Calculations on BaCr2(P2O7)2 (P-1) with r²SCAN+U (remark: without scattering by spins) yield a lattice thermal conductivity along a at 600 K by the Boltzmann equation in r2SCAN+U of 2.45 W/(m K), a lattice thermal conductivity along b at 600 K by the Boltzmann equation in r2SCAN+U of 2.38 W/(m K), a lattice thermal conductivity along c at 600 K by the Boltzmann equation in r2SCAN+U of 2.51 W/(m K), a lattice thermal conductivity in its best direction at 600 K by the Boltzmann equation in r2SCAN+U of 2.58 W/(m K) and a mean lattice thermal conductivity with one isotope of each element at 600 K by the Boltzmann equation in r2SCAN+U of 2.45 W/(m K).